Computed values

Q: What does DFT (PBEsol) give for Ba$_{2}$SbZnN (P4/mmm)?
A: The cell volume (Z = 1) is 136.9 Å³ and the volume per atom is 27.38 Å³.

Q: What does r2SCAN+rVV10 give for Ag$_{2}$SiS$_{3}$ (Cc)?
A: The cell volume is 484.6 Å³, the number of atoms in the cell is 24 and the volume per atom is 20.19 Å³.

Task: estimate the SevenNet-0 (machine-learned potential) result for InGaSb$_{2}$ (P4/mmm).
Answer: cell volume 107.6 Å³ and number of formula units Z 1

Task: estimate the r2SCAN meta-GGA result for Mg$_{3}$Ag$_{6}$In (P2$_{1}$/m).
Answer: cell volume (20 atoms) 362.6 Å³

Q: What does r2SCAN meta-GGA give for ordered Mg$_{0.75}$Hg$_{0.25}$Pt (P4/mmm)?
A: The cell volume (8 atoms) is 128.1 Å³.

Task: estimate the rev-vdW-DF2 result for WRuP$_{2}$Br$_{2}$ (P-6m2).
Answer: cell volume 114.9 Å³ and number of atoms in the cell 6

Task: estimate the DFT (PBE) result for Ga$_{5}$NP$_{2}$As$_{2}$ (R3m).
Answer: cell volume (hexagonal axes) 604.3 Å³ and number of atoms in the cell 30

Task: estimate the r2SCAN meta-GGA result for Cs$_{2}$LiIrF$_{6}$ (Fm-3m).
Answer: cell volume (40 atoms) 630.0 Å³

Task: estimate the DFT (PBEsol) result for Fe$_{6}$IrSi (R-3m).
Answer: cell volume (hexagonal axes) 274.0 Å³, number of atoms in the cell 24 and volume per atom 11.42 Å³

Task: estimate the r2SCAN+SOC result for BaIrO$_{2}$ (Cmcm).
Answer: cell volume (16 atoms) 276.4 Å³

Task: estimate the r2SCAN meta-GGA result for LiLa$_{3}$HfTiO$_{9}$ (Pc).
Answer: cell volume (60 atoms) 775.8 Å³ and volume per atom 12.93 Å³

Task: estimate the r2SCAN meta-GGA result for Li$_{2}$MgMo$_{6}$Se$_{8}$ (P1).
Answer: cell volume 338.6 Å³, number of formula units Z 1 and volume per atom 19.92 Å³